DFT results

## Ag2GeS3 (110)/YF3 (010) heterointerface
r2SCAN+rVV10 with HSE06 band edges results
valence offset (film less substrate): 4.93 eV
conduction offset (film less substrate): -3.77 eV

## AgBr (100)/In2Si2O7 (110) heterointerface
r2SCAN+rVV10 with HSE06 band edges results
valence offset (film less substrate): 2.35 eV
conduction offset (film less substrate): -0.49 eV

## R-3c Ga2O3(01-12) on Cmcm MgTi2O5(110)
r2SCAN+rVV10 with HSE06 band edges results
valence offset (film less substrate): 0.15 eV
conduction offset (film less substrate): 0.34 eV

## BeTe (111)B/rhombohedral Al2O3 (0001) heterointerface
r2SCAN+rVV10 with HSE06 band edges results
valence offset (film less substrate): 2.69 eV
conduction offset (film less substrate): -3.13 eV

## AlF3 (01-12)/KCl (100) heterointerface
r2SCAN+rVV10 with HSE06 band edges results
valence offset (film less substrate): -4.80 eV
conduction offset (film less substrate): -0.651 eV

## Dy2O3 (110)/SrS (100) heterointerface
r2SCAN+rVV10 with HSE06 band edges results
remark: 4f levels left out
valence offset (film less substrate): -1.16 eV
conduction offset (film less substrate): 0.918 eV

## CsCl (110)/AlGaAs2 (100) [zincblende (110)] heterointerface
r2SCAN+rVV10 with HSE06 band edges results
valence offset (film less substrate): -3.89 eV
conduction offset (film less substrate): 0.95 eV

## PtS (101)/Cs2TeBr6 (100) heterointerface
r2SCAN+rVV10 with HSE06 band edges results
valence offset (film less substrate): 1.39 eV
conduction offset (film less substrate): 0.516 eV

## MgF2 (110)/Lu2Si2O7 (010) heterointerface
r2SCAN+rVV10 with HSE06 band edges results
valence offset (film less substrate): -3.36 eV
conduction offset (film less substrate): -0.46 eV

## cubic HfO2 (110)/cubic C (110) heterointerface
r2SCAN+rVV10 with HSE06 band edges results
valence offset (film less substrate): -2.93 eV
conduction offset (film less substrate): -2.80 eV
experimental value: C on HfO2: Schottky barrier for electrons 2.05 eV (graphene contact); the interface of C with HfO2: valence band offset 2.6 eV (C's edge is the higher, 120 C ALD film on H-terminated diamond)

## CsO (011)/trigonal SiO2 (10-10) heterointerface
r2SCAN+rVV10 with HSE06 band edges results
valence offset (film less substrate): 3.78 eV
conduction offset (film less substrate): -0.857 eV

## Cu3NbSe4 (110)/WSe2 (0001) heterointerface
r2SCAN+rVV10 with HSE06 band edges results
valence offset (film less substrate): 0.348 eV
conduction offset (film less substrate): 1.08 eV

## PbSe (110)/cubic LaAlO3 (110) heterointerface
r2SCAN+rVV10 with HSE06 band edges results
valence offset (film less substrate): 2.58 eV

## SrTiO3 (110)/Ga2AsP (100) [zincblende (110)] heterointerface
r2SCAN+rVV10 with HSE06 band edges results
valence offset (film less substrate): -3.19 eV
conduction offset (film less substrate): -1.62 eV

## CuAlSe2 (103)/AgGaS2 (103) heterointerface, lattice match 2
r2SCAN+rVV10 with dielectric-dependent hybrid r2SCAN band edges results
remark: not checked against measurements
valence offset (film less substrate): 0.67 eV
conduction offset (film less substrate): 0.58 eV

## BaAgP (10-12)/MoSe2 (0001) heterointerface, lattice match 2
r2SCAN+rVV10 with HSE06 band edges results
valence offset (film less substrate): 1.01 eV
conduction offset (film less substrate): 0.342 eV